Computed values

Crystal; measured; Method; Result
P-6m2 MoP(10-10) on Cmcm Fe3Al2Si4(021); -; r2SCAN+rVV10; "work of separation 2.90 J/m^2; shortest nearest-neighbour distance across the interface 2.15 Å; contact potential difference (CPD) 0.870 eV"
auricupride (AuCu3); Debye temperature 284 K; HSE06+D3; ΘD 304 K